First-principles data

Q: What does rMS-RPBEl give for Mn₃Pt (Pm-3m) (remark: doubtful)?
A: The cell volume V (4 atoms) is 47.80 Å³.

Q: What does DFT-PBEsol give for NiSn₂YZn (I-4m2)?
A: The cell volume V is 200.2 Å³, the number of formula units Z is 2 and the volume per atom is 20.02 Å³.

Task: estimate the DFT-HSE06 result for BaDyNbO₆Sr (F-43m).
Answer: cell volume V (Z = 4) 590.4 Å³

Task: estimate the DFT-HSE06 result for Ba₄Ge₅O₂₂Ti₄ (C2/m).
Answer: cell volume V (Z = 2) 933.1 Å³